DFT results

With r2SCAN+rVV10, we obtain for RbNp2Cl7 (space group #65) an energy above hull (E_hull) of 92 meV atom⁻¹, an E_coh per atom of 4.40 eV atom⁻¹, a ρ of 4.11 g/cm3 and a DFT+SOC formation energy of -2.328 eV atom⁻¹. With DFT-r2SCAN, we obtain for Ti4RuBi2 (space group #140) a smallest ruthenium–ruthenium separation d_min of 2.59 Å, a minimum Ti–Ru interatomic distance of 2.61 Å and a minimum Ti–Bi interatomic distance of 2.90 Å. Calculations on TaCu3 (space group #187) with DFT-r2SCAN yield a ρ of 11.38 g/cm3, a mean nearest-neighbour distance of 2.570 Å, a cell parameter a of 2.716 Å, a length of lattice vector c of 8.487 Å and an average distance from the Cu site to its 12 nearest neighbors of 2.658 Å. Measurements on YbAl2 (Fd-3m) find a Poisson's ratio of 0.102, a density of 6.168 g/cm³ (X-ray density) and a bulk modulus of 47.5 GPa (approximate value). With DFT-r2SCAN, we obtain for C15 YbAl2 a G of 55.9 GPa, a Young's modulus of elasticity of 133 GPa, a Poisson's ratio (μ) of 0.19, a ρ of 6.29 g/cm3, a modulus of hydrostatic compression of 71.2 GPa and a universal elastic anisotropy (AU) of 0.01. Calculations on La3CuGeSe7 (space group #173) with r2SCAN+rVV10 yield a me* of 0.67 m₀. With DFT-r2SCAN, we obtain for Ag2MgPdF6 (space group C2/m) an electron effective mass mn* (density of states) of 18 m₀, a conduction band effective density of states Nc at 300 K of 1.9e+21 cm⁻³, an energy separation between the two lowest conduction bands of 1.48 eV, a hole effective mass mp* of 6.1 m₀, a m*_DOS,h of 8.3 m₀ and an effective density of states for holes at T = 300 K of 5.9e+20 cm⁻³. Calculations on Ti2GeMo(PO4)6 (space group #146) with r2SCAN+U+rVV10 yield a mean atomic volume of 12.8 Å^3/atom. With DFT (LDA), we obtain for NbCo5 (space group #65) a net magnetic moment μ of 0.76 μB per atom.